First-principles data

With DFT-r2SCAN, we obtain for a neutral native scandium interstitial in orthorhombic PtScGe (No. 62) (24-atom supercell) (remark: doubtful: the cell, or its vacuum, may be too small for this result) a max. displacement of host atoms of 0.858 Å.